Calculated properties

According to rev-vdW-DF2, C1 Ho2 N2 O2 [No. 164] (remark: 4f moments left out) has a net moment per formula unit of 0.00 μB. According to r2SCAN meta-GGA, Ba2 S3 Zn1 [No. 62] has a net moment per formula unit of 0.00 μB. At the HSE06 hybrid DFT level, Ba2 F2 S1 [No. 164] shows a net moment per formula unit of 0.00 μB. At the r2SCAN meta-GGA level, Al1 Be5 Ni12 Si6 [No. 143] shows a net moment per formula unit of 0.00 μB.